* BaZrS3 in Cmmm: r²SCAN (remark: doubtful) effective mass of electrons 0.33 m₀
* Cs2Hg3Se4 in Ibam: r2SCAN+rVV10 effective mass of electrons 0.24 m₀
* Ga5BN6 in P3m1: PBEsol effective mass of electrons 0.21 m₀
* Zn2AlNO2 in Cmc21: r2SCAN+D3(BJ)-ATM effective mass of electrons 0.27 m₀
* In2O2ClBr in Pmm2: HSE06+D3 effective mass of electrons 0.32 m₀
* Cs2K3CuAs2 in P63/mmc: r2SCAN+rVV10 effective mass of electrons 0.31 m₀
* HfZr2Se6 in P-31c, -1% biaxial strain in the (0001) plane: HLE17 effective mass of electrons 0.56 m₀
* In2Al2PSb2As in Pmm2: PBEsol (remark: doubtful: the gap is so narrow that the bands may be inverted) effective mass of electrons 0.05 m₀
* Ta4Fe2NiPdSn4 in I-4: r2SCAN+rVV10 effective mass of electrons 0.85 m₀
* Ba2AlTaO6 in R-3m: r²SCAN effective mass of electrons 1.00 m₀
* TlMoH2Br8 in P-1: r2SCAN+U+rVV10 effective mass of electrons 3.60 m₀
* Ba4O3F2 in C2/m: r2SCAN+D4 (remark: doubtful) effective mass of electrons 0.58 m₀